Calculations on Tl₂CSe₃ in No. 15 with r²SCAN yield a cell volume (24 atoms) of 675.1 Å³.